1. Ir5ZnAl4 in P4/mmm: r2SCAN meta-GGA unit cell volume (Z = 1) 134.1 Å³, volume per atom 13.41 Å³
2. Ir1 La4 Mg6 Sn6 in Im-3m: r2SCAN meta-GGA cell volume V 851.4 Å³, number of formula units Z 2